First-principles data

When the A-Nd₂O₃ (0001)/zircon-type ZrSiO₄ (100) heterojunction, fit 2 is calculated with r2SCAN+rVV10 with HSE06 band edges (remark: 4f levels left out), the valence offset (film less substrate) is 1.18 eV and the conduction offset (film less substrate) is -0.0372 eV.
When the lead europium iodide Pb₂EuI₆ [R-3m] is calculated with HSE06, the calculated band gap is 2.21 eV.
We ran r2SCAN+rVV10 on the strontium plutonium iodide SrPuI₄ [C2/m] and found that its calculated band gap with spin-orbit coupling is 0.00 eV.
We ran DD-RSH-CAM with spin-orbit coupling on Zn₂Cd₂TeSe₃ [C2] and found that its calculated band gap is 2.09 eV.
We ran r2SCAN on SrCaNI [R-3m] and found that its shear modulus (Hill average) is 30.94 GPa, its Young's modulus (Hill average) is 77.02 GPa, its elastic constant C11 is 99.62 GPa, its elastic constant C12 is 34.68 GPa and its elastic constant C13 is 23.30 GPa.
We ran r2SCAN+U on quadruple perovskite Cr₄Cu₃LaO₁₂ and found that its elastic constant (C11) is 407 GPa, its elastic constant (C12) is 131 GPa and its elastic constant (C44) is 115 GPa.
We ran r2SCAN+rVV10 with HSE06 band edges on a Sb_Sn center in Sn₂Mg₂As₃P [C2] (under the most favorable growth conditions for the defect) and found that its formation energy with Fermi level in mid gap is 0.93 eV.
We ran PBEsol+SOC on inverse Heusler CoFe₂Si (110) (3.9-Å-thick slab) and found that its work function is 4.91 eV.
We ran r2SCAN on the lanthanum platinum arsenide La₅Pt₂As [I4/mcm] and found that its field gradient Vzz (As) is -3.21 ×10²¹ V/m², its field gradient's asymmetry (As) is 0.00, its quadrupole coupling size (As) is 24.1 MHz and its highest NQR line (As) is 12.1 MHz.
When the sodium platinum plutonium sulfide Na₃PtPu₃S₈ [R-3m] is calculated with r2SCAN, the electron density of states mass is 0.88 m_e, the effective density of conduction states at 300 K is 2.1e+19 per cm³, the distance to the next conduction band of its spin is 0.80 eV, the distance to the conduction bottom of the other spin is 0.12 eV, the hole density of states mass is 21 m_e and the effective density of valence states at 300 K is 2.5e+21 per cm³.
We ran r2SCAN on the La-In-Ga compound La₂In₂Ga [C2/m] and found that its plasma frequency is 2.07 eV, its rms Fermi velocity is 2.78 ×10⁵ m/s, its resistivity times mean free path is 34.8 ×10⁻¹⁶ Ω m², its lowest plasma frequency is 1.82 eV, its highest plasma frequency is 2.28 eV and its resistivity times mean free path along best axis is 27.2 ×10⁻¹⁶ Ω m².
We ran r2SCAN+U on NaFeGe2O6 [C2/c] (at 600 K) and found that its median free path (heat carriers) is 6.1 nm, its median speed (heat carriers) is 3.2 km/s and its median lifetime (heat carriers) is 1.8 ps.
We ran r2SCAN+U shifted to the HSE06 gap on Fe6OF11 [Cm] and found that its calculated onset above band gap is 0.14 eV, its onset of direct absorption at 10 per μm is 3.10 eV, its direct absorption at 589 nm is 1.0 per μm and its efficiency of an ideal solar cell 0.5 μm thick by direct absorption is 6.5 %.
When the tin lead silicide Sn₆PbSi₃ [R3m] is calculated with HSE12, the calculated band gap is 0.00 eV.
When a Mn_Si center in SiSe₂ [P2₁/c] (crystallographic site 4e, x/a = 0.12, y/b = 0.06, z/c = 0.12) is calculated with r2SCAN+rVV10 with HSE06 band edges, the unpaired electrons (charge +1) is 2, the unpaired electrons (charge 0) is 3, the unpaired electrons (charge -1) is 4 and the unpaired electrons (charge -2) is 5.
When Bi₂PTe₃IBr₂ [P31m] is calculated with HSE06 with spin-orbit coupling, the share of the conduction edge's spins on one axis in HSE06 is 50 %, the spin splitting at the conduction edge in HSE06 is 132 meV, the band gap with spin-orbit coupling in HSE06 is 0.46 eV, the share of the valence edge's spins on one axis in HSE06 is 50 %, the spin splitting at the valence edge in HSE06 is 182 meV and the linear coefficient of the valence edge's spin splitting in HSE06 is 2.08 eV Å.
When Tl₆Te₃S [C2/m] is calculated with r2SCAN+rVV10, the band centre from the Fermi level (filled shells, Te 5p) is -2.31 eV, the electrons per atom (filled shells, S 3p) is 4.6 and the band centre from the Fermi level (filled shells, S 3p) is -3.04 eV.
When the Ag-Al compound Ag₇Al₂ [P-3m1] is calculated with r2SCAN, the elastic constant (C11) is 165 GPa, the elastic constant (C12) is 88.8 GPa, the elastic constant (C13) is 70.7 GPa, the elastic constant (C33) is 181 GPa, the elastic constant (C44) is 18.4 GPa and the elastic constant (C14) is -25.6 GPa.
When C₅H₆OS [P2₁/c] is calculated with r2SCAN+rVV10, the field gradient Vzz (O) is 17.4 ×10²¹ V/m², the field gradient's asymmetry (O) is 0.76, the quadrupole coupling size (O) is 10.8 MHz, the highest NQR line (O) is 2.97 MHz, the field gradient Vzz (S) is 16.9 ×10²¹ V/m² and the field gradient's asymmetry (S) is 0.66.
We ran r2SCAN+U+rVV10 on Ni(N2H5)2(SO4)2 [P-1] and found that its elastic constant (C11) is 122 GPa, its elastic constant (C12) is 48.4 GPa, its elastic constant (C13) is 25.0 GPa, its elastic constant (C22) is 69.0 GPa, its elastic constant (C23) is 27.6 GPa and its elastic constant (C33) is 102 GPa.
When YbLaO₃ perovskite is calculated with r2SCAN, the nearest neighbours (Yb–O) is 2.20 Å and the nearest neighbours (La–O) is 2.38 Å.
We ran HSE06 + spin-orbit coupling on mobile electrons in Sn₄TeSe₂S [P2/m] and found that its Seebeck coefficient at 900 K (doping 1e+18 per cm³) is -1 μV/K, its Seebeck coefficient at 900 K (doping 1e+19 per cm³) is -10 μV/K, its Seebeck coefficient at 900 K (doping 1e+20 per cm³) is -65 μV/K and its Seebeck coefficient at 900 K (doping 1e+21 per cm³) is -79 μV/K.
We ran r2SCAN on the Mn-Au-Al compound MnAu₃Al₂ [Cmmm] and found that its mean Bader charge (Mn) is 0.94 e, its mean Bader charge (Au) is -1.52 e and its mean Bader charge (Al) is 1.81 e.
We ran r2SCAN on ZnTiTeO6 [P-31c] and found that its vibrational free energy (50 K) is 72 meV/atom, its vibrational free energy (100 K) is 71 meV/atom, its vibrational free energy (200 K) is 62 meV/atom, its vibrational free energy (298 K) is 47 meV/atom, its vibrational free energy (600 K) is -34 meV/atom and its vibrational free energy (1000 K) is -196 meV/atom.